First-principles data

Task: estimate the anisotropic Eliashberg theory in PBEsol result for Ti3ON (R3c).
Answer: superconducting critical temperature T_c (anisotropic Migdal–Eliashberg) 5.9 K